Simulation summary

Within r2SCAN, Sr₂HfC₄N₈ [No. 53] is found to have an E_form of -0.82 eV atom⁻¹.
Within r2SCAN, monoclinic Mo₂Ag₂O₇ is found to have a net magnetic moment μ of 0.00 μ_B/atom.
Na5LaW4O16 [I41/a] (no spin) was studied in r2SCAN, where its calculated minimum vertical gap between the valence and conduction bands equals 5.24 eV.
TaAg₂LiTe₄ [No. 111] was studied in r2SCAN+rVV10, where its energy cost of exfoliation per unit area (ΔE_exf) equals 18.7 meV/Å^2.
the NaCl-type SrS (110) surface (4.2 Å thick layer) was studied in SCAN (remark: doubtful: it includes the strain energy of another functional's geometry), where its surface energy γ equals 0.79 J m⁻².
Within HSE06, Sn4Te3Se [Pm-3m] (remark: doubtful: it includes the strain energy of another functional's geometry) is found to have a mixing enthalpy with respect to Fm-3m SnTe and Fm-3m SnSe of 16.15 meV atom⁻¹.
Within HSE06, PbBaI₄ [No. 166] is found to have a calculated electronic band gap of 3.27 eV.
Within r2SCAN, In₂Ti₃Li [No. 10] is found to have an E_form of -0.20 eV atom⁻¹.